First-principles data

crystal & space group & theory & result \\
\hline
Rb$_{2}$Pd$_{3}$Te$_{4}$ & Fddd & rev-vdW-DF2 & volume of the conventional unit cell (72 atoms) 2278 Å³ \\
Al$_{4}$N$_{3}$Sb & Pmm2 & r²SCAN & cell volume 107.3 Å³; number of atoms in the cell 8 \\